r²SCAN+rVV10 gives Ba2PbSn2S5 (P-1) a density of 5.33 g cm⁻³ and a cohesive energy of 4.33 eV atom⁻¹.
r²SCAN+rVV10 predicts that CsRb2TaTe5 (Cm) has a magnetic moment of 0.00 μ_B/atom.
r²SCAN+rVV10 gives Ge₂SiO₄(BO₃) (P2) a density of 2.98 g cm⁻³ and a cohesive energy of 5.75 eV atom⁻¹.
DFT (r2SCAN) gives LiMnF3 (P-1) a magnetic moment of 0.50 μ_B/atom.